Calculated properties

GGA-PBEsol predicts that MgLaCuP2 (P3m1) has a minimum optical phonon frequency ω_min at the Γ point (imaginary modes negative) of 101.8 cm-1, an isotropically averaged linear thermal expansion coefficient (TEC) at room temperature of 13.01 ppm/°C, a CTE perpendicular to c at room temperature of 12.19 ppm/°C, a linear thermal expansivity along c at room temperature of 14.67 ppm/°C, an average Grüneisen parameter at room temperature of 1.725 and a Cp (300 K) of 116.25 J/(mol K). PET-OMAD-S (machine-learned potential) predicts that HfTe (P-6m2) has a minimum optical phonon frequency ω_min at the Γ point (imaginary modes negative) of 188.7 cm-1, an isotropically averaged linear thermal expansion coefficient (TEC) at room temperature of 8.479 ppm/°C, an average Grüneisen parameter at room temperature of 1.605, a Cp (300 K) of 48.58 J/(mol K) and an entropy at 298.15 K of 75.40 J/(mol K). PET-OMAD-S (machine-learned potential) predicts that pyrite-type silicon dioxide (SiO2) has a minimum optical phonon frequency ω_min at the Γ point (imaginary modes negative) of 324.4 cm-1, an isotropically averaged linear thermal expansion coefficient (TEC) at room temperature of 5.060 ppm/°C, an average Grüneisen parameter at room temperature of 1.534, a Cp (300 K) of 43.89 J/(mol K) and an entropy at 298.15 K of 25.845 J/(mol K). In experiments on SiO2 (alpha, P3121), the heat capacity is 44.43 J/(mol K) (298 K). In experiments on SiO2 (alpha-quartz, P3121), the Grüneisen parameter is 0.703 (298 K). In experiments on SiO2 (amorphous), the linear thermal expansion coefficient is 0.5 10⁻⁶/K (298 K). In experiments on SiO2 (phase not stated), the standard entropy is 41.84 J/(mol K) (298 K). GGA-PBEsol predicts that ZrSiN2O (Cc) has a minimum optical phonon frequency ω_min at the Γ point (imaginary modes negative) of 119.2 cm-1, an average ε∞ of 4.402, an isotropically averaged linear thermal expansion coefficient (TEC) at room temperature of -1.132 ppm/°C, an average Grüneisen parameter at room temperature of -0.236, a Cp (300 K) of 82.85 J/(mol K) and an entropy at 298.15 K of 78.95 J/(mol K). PET-OMAD-S (machine-learned potential) predicts that InAlBAs3 (Pmn21) has a minimum optical phonon frequency ω_min at the Γ point (imaginary modes negative) of 47.26 cm-1, an isotropically averaged linear thermal expansion coefficient (TEC) at room temperature of 4.409 ppm/°C, an average Grüneisen parameter at room temperature of 0.560, a Cp (300 K) of 130.32 J/(mol K) and an entropy at 298.15 K of 173.64 J/(mol K). GGA-PBEsol gives magnesium molybdate (MgMoO4) (Cmcm) a minimum optical phonon frequency ω_min at the Γ point (imaginary modes negative) of 109.0 cm-1, an average ε∞ of 3.397, an isotropically averaged linear thermal expansion coefficient (TEC) at room temperature of 11.02 ppm/°C, an average Grüneisen parameter at room temperature of 0.810, a Cp (300 K) of 111.06 J/(mol K) and an entropy at 298.15 K of 112.62 J/(mol K). In the lab, MgMoO4 (C2/m) shows a heat capacity of 26.57 cal/(mol K) (298 K) and a standard entropy of 118.8 J/(mol K) (298 K). PET-OMAD-S (machine-learned potential) predicts that gallium vanadate (GaVO4) (Cmcm) has a minimum optical phonon frequency ω_min at the Γ point (imaginary modes negative) of 143.5 cm-1, an isotropically averaged linear thermal expansion coefficient (TEC) at room temperature of 10.57 ppm/°C, an average Grüneisen parameter at room temperature of 1.129, a Cp (300 K) of 110.22 J/(mol K) and an entropy at 298.15 K of 103.14 J/(mol K). PET-OMAD-S (machine-learned potential) gives Ba3S2Se (P-3m1) a minimum optical phonon frequency ω_min at the Γ point (imaginary modes negative) of 61.41 cm-1, an isotropically averaged linear thermal expansion coefficient (TEC) at room temperature of 13.77 ppm/°C, a CTE perpendicular to c at room temperature of 12.61 ppm/°C, a linear thermal expansivity along c at room temperature of 16.07 ppm/°C, an average Grüneisen parameter at room temperature of 1.430 and a Cp (300 K) of 147.96 J/(mol K).